Calculated properties

PET-MAD, harmonic, on a structure that the potential relaxed and DFT didn't gives HfO(C<sub>2</sub>O<sub>4</sub>) (space group #15) a ratio of the lowest phonon gap's upper edge to its lower (1 if there is no gap) by a learned potential of 1.16, a zero-point energy by a learned potential of 106.0 meV per atom and a vibrational entropy at 298 K by a learned potential of 134.4 J/(mol K).